Calculated properties

Q: What does PBEsol, harmonic give for neodymium indium germanide (Nd2InGe2) (space group P4/mbm, #127)?
A: The vibrational entropy at 298 K by PBEsol is 205.5 J/(mol K), the lowest phonon among the waves that double the cell (negative if imaginary) by PBEsol is 46 cm⁻¹, the highest phonon at Γ without the LO shift by PBEsol is 218 cm⁻¹, the mean phonon frequency by PBEsol is 119 cm⁻¹, the zero-point energy by PBEsol is 22.1 meV per atom and the ratio of the lowest phonon gap's upper edge to its lower (1 if there is no gap) by PBEsol is 1.11.

Task: estimate the PBEsol, harmonic result for T′-Eu2CuO4.
Answer: vibrational entropy at 298 K by PBEsol 170.8 J/(mol K), lowest phonon among the waves that double the cell (negative if imaginary) by PBEsol 54 cm⁻¹, highest phonon at Γ without the LO shift by PBEsol 556 cm⁻¹, mean phonon frequency by PBEsol 270 cm⁻¹, zero-point energy by PBEsol 50.2 meV per atom and ratio of the lowest phonon gap's upper edge to its lower (1 if there is no gap) by PBEsol 1

Q: What does harmonic phonons (PBEsol, with r²SCAN's Born charges) give for cesium sodium palladium antimonide (CsNaPdSb2) (space group Cmcm, #63)?
A: The vibrational entropy at 298 K by PBEsol is 237.5 J/(mol K), the lowest phonon among the waves that double the cell (negative if imaginary) by PBEsol is 24 cm⁻¹, the highest phonon at Γ without the LO shift by PBEsol is 234 cm⁻¹, the mean phonon frequency by PBEsol is 99 cm⁻¹, the zero-point energy by PBEsol is 18.5 meV per atom and the ratio of the lowest phonon gap's upper edge to its lower (1 if there is no gap) by PBEsol is 1.

Task: estimate the PBEsol, harmonic result for RbZn4P3 (space group P4/mmm).
Answer: vibrational entropy at 298 K by PBEsol 292.0 J/(mol K), lowest phonon among the waves that double the cell (negative if imaginary) by PBEsol 24 cm⁻¹, highest phonon at Γ without the LO shift by PBEsol 316 cm⁻¹, mean phonon frequency by PBEsol 162 cm⁻¹, zero-point energy by PBEsol 30.1 meV per atom and ratio of the lowest phonon gap's upper edge to its lower (1 if there is no gap) by PBEsol 1

Task: estimate the PBEsol, harmonic result for rubidium samarium copper sulfide (RbSm2CuS4) (space group Cmcm, #63).
Answer: vibrational entropy at 298 K by PBEsol 277.6 J/(mol K), lowest phonon among the waves that double the cell (negative if imaginary) by PBEsol 25 cm⁻¹, highest phonon at Γ without the LO shift by PBEsol 325 cm⁻¹, mean phonon frequency by PBEsol 168 cm⁻¹, zero-point energy by PBEsol 31.2 meV per atom and ratio of the lowest phonon gap's upper edge to its lower (1 if there is no gap) by PBEsol 1.25

Task: estimate the PBEsol, harmonic result for sodium gold phosphide (Na2AuP) (space group Cmcm, #63).
Answer: vibrational entropy at 298 K by PBEsol 152.4 J/(mol K), lowest phonon among the waves that double the cell (negative if imaginary) by PBEsol 33 cm⁻¹, highest phonon at Γ without the LO shift by PBEsol 346 cm⁻¹, mean phonon frequency by PBEsol 149 cm⁻¹, zero-point energy by PBEsol 27.8 meV per atom and ratio of the lowest phonon gap's upper edge to its lower (1 if there is no gap) by PBEsol 1.03

Q: What does PBEsol, harmonic give for DyCuOSe (space group P4/nmm, #129)?
A: The vibrational entropy at 298 K by PBEsol is 133.6 J/(mol K), the lowest phonon among the waves that double the cell (negative if imaginary) by PBEsol is 30 cm⁻¹, the highest phonon at Γ without the LO shift by PBEsol is 534 cm⁻¹, the mean phonon frequency by PBEsol is 204 cm⁻¹, the zero-point energy by PBEsol is 38.0 meV per atom and the ratio of the lowest phonon gap's upper edge to its lower (1 if there is no gap) by PBEsol is 1.77.

Task: estimate the PBEsol, harmonic result for HoTaB4 (space group P6/mmm).
Answer: vibrational entropy at 298 K by PBEsol 87.6 J/(mol K), lowest phonon among the waves that double the cell (negative if imaginary) by PBEsol 96 cm⁻¹, highest phonon at Γ without the LO shift by PBEsol 796 cm⁻¹, mean phonon frequency by PBEsol 468 cm⁻¹, zero-point energy by PBEsol 87.0 meV per atom and ratio of the lowest phonon gap's upper edge to its lower (1 if there is no gap) by PBEsol 1.89

Q: What does PBEsol, harmonic give for cobalt tin fluoride (CoSnF6) (space group R-3, #148)?
A: The vibrational entropy at 298 K by PBEsol is 203.2 J/(mol K), the lowest phonon among the waves that double the cell (negative if imaginary) by PBEsol is 54 cm⁻¹, the highest phonon at Γ without the LO shift by PBEsol is 551 cm⁻¹, the mean phonon frequency by PBEsol is 268 cm⁻¹, the zero-point energy by PBEsol is 49.9 meV per atom and the ratio of the lowest phonon gap's upper edge to its lower (1 if there is no gap) by PBEsol is 1.21.

Q: What does PBEsol, harmonic give for LiNbO3-type MnSnO3?
A: The vibrational entropy at 298 K by PBEsol is 106.5 J/(mol K), the lowest phonon among the waves that double the cell (negative if imaginary) by PBEsol is 85 cm⁻¹, the highest phonon at Γ without the LO shift by PBEsol is 620 cm⁻¹, the mean phonon frequency by PBEsol is 309 cm⁻¹, the zero-point energy by PBEsol is 57.4 meV per atom and the ratio of the lowest phonon gap's upper edge to its lower (1 if there is no gap) by PBEsol is 1.1.